compound, space group, theory, result
2H-LiTaSe₂, -, r2SCAN meta-GGA, unit cell volume 144.2 Å³; number of formula units Z 2
TiNb₃Si₂C₆, P3m1, PET-OMAD-S (machine-learned potential), unit cell volume (Z = 1) 151.5 Å³; volume per atom 12.63 Å³
HfSi₂, P6₂22, DFT (PBEsol), unit cell volume 141.9 Å³; number of atoms in the cell 9
vacancy-ordered double perovskite Cs2SnCl6, Fm-3m, PET-OMat-S (machine-learned potential), unit cell volume 1245 Å³; number of formula units Z 4
Mg₃Se₂S, Cmc2₁, r2SCAN meta-GGA, unit cell volume 598.0 Å³; number of formula units Z 4; volume per atom 24.92 Å³
Y₄HfZrSi₂O₁₄, Cm, DFT-LDA, unit cell volume 613.7 Å³; number of formula units Z 2; volume per atom 13.95 Å³
RuPtO4, Cmmm, DFT (PBE), unit cell volume 131.7 Å³; number of atoms in the cell 12
SrCaHgF6, Imm2, DFT (PBEsol), unit cell volume 260.3 Å³; number of formula units Z 2
HgBr₂, Cmc2₁, PET-OMat-S+D3(BJ) (machine-learned potential), unit cell volume 390.2 Å³; number of formula units Z 4
Cu₃TiTa₃O₁₁, C2/c, r2SCAN+U, unit cell volume (Z = 4) 829.4 Å³
Na₂Ti₆O₁₃, C2/m, revPBE+D3, unit cell volume (42 atoms) 512.4 Å³
ZrPI, P3m1, PET-OMat-S+D3(BJ) (machine-learned potential), unit cell volume 80.01 Å³; number of formula units Z 1
TiSnGe2O8, Immm, r2SCAN meta-GGA, unit cell volume 248.0 Å³; number of atoms in the cell 24
CaMg₂N₂, P3̄m1, r2SCAN meta-GGA, unit cell volume (5 atoms) 65.15 Å³
CsRb3Br6, I4mm, r2SCAN+rVV10, unit cell volume (20 atoms) 835.8 Å³
TlCr(SO₄)₂, P3̄, r2SCAN meta-GGA, unit cell volume (Z = 1) 166.7 Å³
KSbF₆, R3̄, optB88-vdW, "unit cell volume (hexagonal axes, 24 atoms) 351.9 Å³"
ordered Ba₀.₅Sr₀.₅Zr₀.₅Ti₀.₅O₃, F4̄3m, WC, unit cell volume (40 atoms) 528.6 Å³
LiSrCl₃, P6₃/m, r2SCAN+rVV10, unit cell volume (Z = 2) 223.5 Å³
YSc5Ni2, P21/m, DFT (PBE), unit cell volume 344.8 Å³; number of formula units Z 2
Ni3Al3Si4, Im-3m, r2SCAN meta-GGA, unit cell volume (Z = 4) 532.0 Å³; volume per atom 13.30 Å³
ordered InP₀.₂₅As₀.₇₅, I4̄2m, GFN1-xTB (tight binding), unit cell volume (16 atoms) 442.5 Å³
HgMnF₄, I4₁md, r2SCAN meta-GGA, unit cell volume 351.8 Å³; number of formula units Z 4
AlPO₄-5, P6cc, r2SCAN+rVV10, unit cell volume 1450 Å³; number of atoms in the cell 72
CuMnIrO6, C2/c, r2SCAN+U, unit cell volume 364.7 Å³; number of formula units Z 4
NbMo, Imma, r2SCAN meta-GGA, unit cell volume 133.8 Å³; number of formula units Z 4
RbNbO₃, P4mm, HSE06 hybrid DFT, unit cell volume (5 atoms) 82.66 Å³
ordered Mg₀.₂₅Hg₀.₂₅Zn₀.₅O, I4̄2m, MACE-MPA-0 (machine-learned potential), unit cell volume (16 atoms) 218.3 Å³; volume per atom 13.65 Å³
Pt₂NiGa, P4/mmm, WC, unit cell volume (4 atoms) 54.90 Å³
K2VO2(AsO4), P21, r2SCAN meta-GGA, unit cell volume 360.6 Å³; number of formula units Z 2; volume per atom 18.03 Å³
C, Fd-3m, r2SCAN meta-GGA, unit cell volume 45.13 Å³; number of atoms in the cell 8
RhTaO4, I41md, HSE06 hybrid DFT, unit cell volume 266.9 Å³; number of formula units Z 4; volume per atom 11.12 Å³